Computed values

crystal; symmetry; system; method; remark; result; experimental value
SrCl2(111) on cubic HfO2(110), lattice match 3; -; -; r2SCAN+rVV10; -; "ideal work of separation 0.831 J m-2; minimum interfacial distance 2.45 Å; interfacial dipole shift 1.25 eV"; -
hexagonal Er3CuSiS7; P63, no. 173; -; DFT (r2SCAN); signs depend on the cell's orientation; "linear electrooptic coefficient r33 (electronic only) -0.62 pm/V; linear electrooptic coefficient r13 (electronic only) -0.03 pm/V; linear electrooptic coefficient r51 (electronic only) -0.04 pm/V; linear electrooptic coefficient r41 (electronic only) 0.00 pm/V"; -
orthorhombic La4O4Se2S; Amm2, no. 38; at T = 600 K; DFT (r2SCAN); -; "median phonon group velocity (heat-carrying modes, κ_max direction) 1.7 km s⁻¹; κ-weighted median phonon lifetime for transport along the most conductive direction 2.6 ps"; -
EuCuSBr; P4/nmm; -; SevenNet-l3i5 (machine-learned potential); -; cell volume per atom 22.4 Å^3/atom; -
B2 RhAl; Pm-3m; -; DFT-PBEsol; -; DOS near EF (about ±0.4 eV) 0.331 states/eV per atom; -
orthorhombic CsIn3F10; Pmma, no. 51; -; DFT (r2SCAN); -; "hole effective mass along c 5.4 m_e; b-axis hole effective mass 14 m_e"; -
Au(001) on a Li3PO4(010) substrate; -; -; r2SCAN+rVV10 with HSE06 band edges; -; n-type barrier height 4.80 eV; -
rhombohedral nickel(II) telluride; R-3m, no. 166; -; r2SCAN+rVV10; -; "energy per unit area required to peel a layer from the bulk 36.6 meV/Å^2; layer exfoliation energy (ΔE_exf) 116 meV per atom; monolayer DOS at EF 0.70 per eV per atom; monolayer work function 4.76 eV; layer thickness d (between outermost atomic centres) 3.73 Å"; -
Pu2ClF6; Immm; -; r2SCAN+U; -; "plasma energy 0.44 eV; r.m.s. Fermi speed 0.43 ×10⁵ m/s; ρλ 116 ×10⁻¹⁶ Ω m²; lowest plasma frequency ωp 0.08 eV; maximum Drude plasma frequency 0.66 eV; best-axis ρλ 52.5 ×10⁻¹⁶ Ω m²"; -
HoNbO3; Pca21; -; r2SCAN+U; -; formation energy per atom -3.44 eV per atom; -
orthorhombic CuCoZrS4; Imma, no. 74; n-type carriers; r2SCAN + SOC; The undoped crystal's own electrons and holes change the coefficient by 10 μV/K or more up to 10¹⁸ per cm³ at 300 K, up to 10²⁰ at 600 K and up to 10²⁰ at 900 K, and the second set's often at heavier doping and lower temperature too. Those values hang on the gap, and on giving electrons and holes the same relaxation time. r2SCAN usually makes a gap too narrow; "thermopower at 900 K for a doping level of 1e+18 cm⁻³ -38 μV K⁻¹; thermopower at 900 K for a doping level of 1e+19 cm⁻³ -57 μV K⁻¹; thermopower at 900 K for a doping level of 1e+20 cm⁻³ -191 μV K⁻¹; thermopower at 900 K for a doping level of 1e+21 cm⁻³ -169 μV K⁻¹"; -
tetragonal Sc2MgIr4Ga; P4/mmm, no. 123; -; DFT (r2SCAN); -; mean imaginary part of the interband dielectric function from 800 to 2500 nm 19; -
MgWO4; P2/c; electrons; HSE06 + SOC; -; "thermopower at 900 K for a doping level of 1e+18 cm⁻³ -782 μV K⁻¹; thermopower at 900 K for a doping level of 1e+19 cm⁻³ -583 μV K⁻¹; thermopower at 900 K for a doping level of 1e+20 cm⁻³ -386 μV K⁻¹; thermopower at 900 K for a doping level of 1e+21 cm⁻³ -192 μV K⁻¹"; -
α-scandium; -; gap: HSE06, wavelength: 365, period: 100, width: 30, height: 150; r2SCAN, with independent particles; -; "n (film, λ = 365 nm) 1.35; extinction coefficient κ of the film at a wavelength of 365 nm 2.39"; -
cubic Ba2LaTaO6; Fm-3m, no. 225; -; DFT (r2SCAN); -; electron band mass 0.71 m_e; -
tetragonal LiIn2AsSe2; I-4m2, no. 119; -; r2SCAN+rVV10; -; electron band mass 0.13 m_e; -
orthorhombic HgCdSe2; Pmn21, no. 31; -; r2SCAN+rVV10; -; Fermi-level density of states g(EF) in the presence of SOC 0.009 per eV per atom; -
orthorhombic HfNiCu; Cmcm, no. 63; -; DFT (r2SCAN); -; "ε″ (interband, 3 eV) 12; ε″ (interband, 5 eV) 7.6"; -
monoclinic K2MnBr4; P21/m, no. 11; -; hybrid DFT (HSE06); -; magnitude of the largest Mn magnetic moment within atomic spheres 4.40 Bohr magnetons; -
rhombohedral HfSiC2; R3m, no. 160; +0.75% uniaxial strain parallel to [0001]; hybrid DFT (HSE06); -; "calculated direct gap Eg,dir 1.654 eV; median optical transition energy 5.488 eV"; -
alpha-aluminium fluoride; -; Al interstitial, optimal growth conditions for forming the defect; r2SCAN with HSE06 band edges; further charges may be stable; "defect formation energy ΔHD,q (q = +3, EF = EV) -13.91 eV; defect formation energy ΔHD,q (q = +2, EF = EV) -7.69 eV; defect formation energy ΔHD,q (q = +1, EF = EV) -1.36 eV; defect formation energy ΔHD,q (q = 0, EF = EV) 8.11 eV; defect formation energy ΔHD,q (q = -1, EF = EV) 17.50 eV"; -
orthorhombic Cs2Al2Si3O10; Fdd2, no. 43; -; DFT (r2SCAN); -; "maximum longitudinal piezoelectric coefficient e33* 0.34 C/m²; longitudinal piezoelectric d constant maximised over direction 3.9 pC/N; highest piezoelectric d constant for shear deformation 9.2 pC/N; hydrostatic charge coefficient dh (absolute value) 3.9 pC/N; longitudinal piezoelectric g constant maximised over direction 63.2 mV m/N; largest squared thickness coupling factor 2.1 %"; -
Cs3In2As3; C2/m; -; r2SCAN+rVV10; -; "shear modulus 8 GPa; Young's modulus (Y) 20 GPa"; -
tetragonal Sc2FeRh5B2; P4/mbm, no. 127; -; DFT (r2SCAN); -; "saturation magnetisation μ_0M_s 0.42 T; spin polarisation at the Fermi level 8 %"; saturation moment per atom = 0.33 μB (ordered Ti3Co5B2 type, maximum measured value)